Calculated properties

CdScRhPt (F-43m, #216) by GGA-PBEsol => volume 16.3 Å³ per atom